First-principles data

| compound | space group | case | theory | result |
|---|---|---|---|---|
| Mg₂₃Y₆S | Fm3̄m | - | DFT-r2SCAN | plasma energy 2.33 eV; RMS Fermi velocity 2.97 ×10⁵ m/s; product of resistivity and mean free path 30.9 ×10⁻¹⁶ Ω m² |
| MoWNbSe₆ | Cm | substitutional As impurity at the Se site (site 3 of 6), 1 in 18 | r2SCAN+D3(BJ) | density of states within about 0.4 eV of the Fermi energy 0.382 states/eV per atom |
| NbHfSi | P4/nmm | - | DFT-r2SCAN | atomic volume 17.7 A^3/atom |
| IrAuF₆ | P1̄ | - | r2SCAN+rVV10 | atomic volume 13.6 A^3/atom |